| Compound | Space group | Functional | Remark | κ_e (Wiedemann–Franz, 300 K) [W m-1 K-1] | Ratio of bulk to shear moduli (K/G) | Longitudinal wave speed c_L [km s⁻¹] | Transverse sound velocity [km s⁻¹] | Average sound velocity [km s⁻¹] | Debye characteristic temperature [K] | Minimum phonon thermal conductivity [W m-1 K-1] |
|---|---|---|---|---|---|---|---|---|---|---|
| DyPtSi | Pnma | r²SCAN | metallic, and in good metals electrons carry most of the heat | 21 | 2.07 | 4.50 | 2.44 | 2.72 | 306 | 0.75 |
| Sc3Ru2Ir | P4/mmm | r²SCAN | metallic, and in good metals electrons carry most of the heat | 140 | 2.33 | 5.31 | 2.78 | 3.11 | 364 | 0.94 |